LiSrAsO4 [P63] by r²SCAN -> k²_max (thickness-shear mode) 0.3 %, largest transverse piezoelectric stress coefficient e31,f of a film clamped in plane 0.21 C/m², highest thin-film figure of merit for energy harvesting (e31,f²/ε) 0.5 GPa